Ti3Pd5 (P4/mmm) by DFT (PBE) → volume of the conventional unit cell (Z = 1) 125.6 Å³, volume per atom 15.70 Å³
Cd2Mg7ZnTe10 (Pm) by DFT (PBEsol) → volume of the conventional unit cell 660.0 Å³, number of formula units Z 1, volume per atom 33.00 Å³
U2MoWN8 (I4/mmm) by DFT (PBEsol) → volume of the conventional unit cell 257.2 Å³, number of formula units Z 2
cubic intermetallic TiIrRhCd (F-43m) by HSE06 hybrid DFT → volume of the conventional unit cell 243.7 Å³, number of formula units Z 4
Tb5Te6 (C2/m) by r2SCAN+rVV10 → volume of the conventional unit cell 688.8 Å³, number of atoms in the cell 22
rhombohedral AlScBiLaO6 (R3) by DFT-LDA → volume of the conventional unit cell (hexagonal axes, 30 atoms) 351.9 Å³
L12 FePd3 (Pm-3m) by EAM (force field) → volume of the conventional unit cell (Z = 1) 56.13 Å³
SrFe5Ni4Si4 (I4/mcm) by r2SCAN meta-GGA → volume of the conventional unit cell 731.4 Å³, number of atoms in the cell 56
orthorhombic NiB (nickel boride) (Cmcm) by SevenNet-0 (machine-learned potential) → volume of the conventional unit cell 64.38 Å³, number of atoms in the cell 8
triclinic Ca8GaCr7F40 (calcium gallium chromium fluoride) (P-1) by r2SCAN+U → volume of the conventional unit cell 790.2 Å³, number of atoms in the cell 56, volume per atom 14.11 Å³
MgGa2O3Se (P1) by r2SCAN meta-GGA → volume of the conventional unit cell 107.9 Å³, number of atoms in the cell 7
CaYCu4 (F-43m) by DFT (PBEsol) → volume of the conventional unit cell (Z = 4) 396.4 Å³